DFT results

formula; space group; theory; result
AlErB4; Pbam; BEEF-vdW; "unit cell volume 240.7 Å³; number of atoms in the cell 24"
rhombohedral perovskite potassium niobate; -; DFT-r2SCAN; "unit cell volume (hexagonal axes) 195.2 Å³; number of atoms in the cell 15; volume per atom 13.01 Å³"
RaTaO3; Pm-3m; r2SCAN+rVV10; "unit cell volume (Z = 1) 70.10 Å³; volume per atom 14.02 Å³"
α-bismuth; -; DFT-r2SCAN; "unit cell volume (hexagonal axes) 220.1 Å³; number of atoms in the cell 6"